DFT results

ZnMnWO6 [P42nm] by r2SCAN+U => magnitude of the spin contribution to the manganese magnetic moment in the presence of SOC 2.59 μB
Co4 Mo1 Ta1 [F-43m] by r2SCAN => magnitude of the spin contribution to the molybdenum magnetic moment in the presence of SOC 0.82 μB, magnitude of the spin contribution to the cobalt magnetic moment in the presence of SOC 1.79 μB, total spin magnetic moment with spin-orbit coupling 7.56 μB per formula unit
Ba1 Np1 Rh1 S3 [P2$_{1}$/m] by r2SCAN => magnitude of the spin contribution to the rhodium magnetic moment in the presence of SOC 0.26 μB, magnitude of the spin contribution to the neptunium magnetic moment in the presence of SOC 3.30 μB, total spin magnetic moment with spin-orbit coupling 3.24 μB per formula unit
Ba2 Eu1 O6 W1 [R-3] by r2SCAN => magnitude of the spin contribution to the europium magnetic moment in the presence of SOC 6.40 μB, total spin magnetic moment with spin-orbit coupling 6.96 μB per formula unit
Cl7 Cs2 Cu2 Tl1 [I4/mmm] by r2SCAN+rVV10 => magnitude of the spin contribution to the copper magnetic moment in the presence of SOC 0.47 μB
Cl2 F4 Ru1 Tl2 [P-1] by r2SCAN => magnitude of the spin contribution to the ruthenium magnetic moment in the presence of SOC 1.12 μB
Gd2 O5 Pd1 Ra1 [P4/mbm] by r2SCAN => magnitude of the spin contribution to the gadolinium magnetic moment in the presence of SOC 6.82 μB
Ra2AcRuO6 [C2/m] by r2SCAN => magnitude of the spin contribution to the ruthenium magnetic moment in the presence of SOC 1.62 μB